ordered Cd0.2Zn0.8S [Imm2, #44] by r2SCAN+D4 => cell volume 407.5 Å³, number of atoms in the cell 20, volume per atom 20.37 Å³
MnInCl3 [Pm-3m, #221] by r2SCAN+U+rVV10 => cell volume 124.2 Å³, number of formula units Z 1
LiNi2InF8 [I422, #97] by PBE => cell volume 274.9 Å³, number of formula units Z 2
CeMgN2 [Pnma] by r2SCAN => volume of the unit cell 209.6 Å³, number of atoms in the cell 16
Be2GeSiP4 [I-4] by PBEsol => volume of the conventional unit cell 269.7 Å³, number of formula units Z 2
LiGaF4 [R-3m, #166] by PBE => volume of the unit cell (hexagonal axes, Z = 3) 189.8 Å³
C2H6N4Se2 [P2_1/c, #14] by BEEF-vdW => unit-cell volume (Z = 2) 365.3 Å³
AsTe [Fm-3m, #225] by PET-OMat-S (machine-learned potential) => cell volume (8 atoms) 208.1 Å³
rhombohedral Bi [R-3m, #166] by r2SCAN+rVV10 => cell volume (hexagonal axes, 6 atoms) 213.0 Å³
Y4AlSe2 [Cmcm, #63] by r2SCAN => cell volume V 740.0 Å³, number of atoms in the cell 28
RhO2 [P42/mnm] by PBE => cell volume V 63.76 Å³, number of atoms in the cell 6, volume per atom 10.63 Å³
Ti4Cu2Ga5 [P2/m, #10] by r2SCAN => cell volume (Z = 1) 165.2 Å³
NbCrSi [P-62m, #189] by PBEsol => unit cell volume (9 atoms) 123.0 Å³
Ti2TaGe3 [Pmmm, #47] by PBEsol => volume of the conventional unit cell 93.69 Å³, number of atoms in the cell 6
cubic BaSnO3 [Pm-3m] by AM05 => unit cell volume 70.97 Å³, number of formula units Z 1
Sr2CdBi2 [Cmc2_1, #36] by r2SCAN+rVV10 => volume of the unit cell 697.0 Å³, number of atoms in the cell 20, volume per atom 34.85 Å³
AgSnSe [P21/c] by r2SCAN+rVV10 => cell volume (Z = 4) 295.4 Å³
Ga2SiS [I-42d, #122] by PBEsol => unit cell volume 341.2 Å³, number of formula units Z 4, volume per atom 21.32 Å³
ordered Ge0.8125Si0.1875 [P3m1, #156] by MACE-MPA-0 (machine-learned potential) => cell volume V (16 atoms) 365.9 Å³, volume per atom 22.87 Å³
Ge31As12 [R32, #155] by r2SCAN => cell volume (hexagonal axes, 129 atoms) 3434 Å³, volume per atom 26.62 Å³
Be3ZnTe4 [P-43m, #215] by r2SCAN => cell volume V 193.0 Å³, number of formula units Z 1
Li2PbTiO4 [I-4m2, #119] by PET-OMat-S+D3(BJ) (machine-learned potential) => unit cell volume 198.1 Å³, number of formula units Z 2
CuIn2Si2N5 [P2_1, #4] by r2SCAN+rVV10 => unit-cell volume 232.8 Å³, number of atoms in the cell 20
CsAgF2 [Cmcm, #63] by r2SCAN => unit-cell volume (16 atoms) 321.3 Å³